Ti5NbSb2 (space group P-4m2) was studied in r2SCAN+rVV10, where its volume of the conventional unit cell (Z = 1) equals 142.2 Å³.

Within r2SCAN+rVV10, Pd3Te4 (space group P-3m1) is found to have a unit-cell volume of 158.4 Å³ and a number of formula units Z of 1.

Within MACE-MPA-0 (machine-learned potential), ScBiO3 (space group Cc) is found to have a unit-cell volume of 572.4 Å³, a number of formula units Z of 8 and a volume per atom of 14.31 Å³.

Within DFT (r2SCAN), Heusler Ni2NbAl is found to have a conventional cell volume of 210.4 Å³ and a number of atoms in the cell of 16.

Within DFT (PBE), NiMn (space group R-3m) (remark: doubtful) is found to have a volume of the conventional unit cell (hexagonal axes) of 64.55 Å³ and a number of atoms in the cell of 6.

ScAlO3 perovskite (space group Pnma) was studied in DFT (PBE), where its unit cell volume equals 190.8 Å³, its number of formula units Z equals 4 and its volume per atom equals 9.540 Å³.

Within DFT (LDA), NiAs-type SnCu (space group P63/mmc) is found to have a cell volume of 70.84 Å³ and a number of formula units Z of 2.

MgSi10C10 (space group P3m1) was studied in hybrid DFT (HSE06), where its unit-cell volume equals 225.5 Å³ and its number of formula units Z equals 1.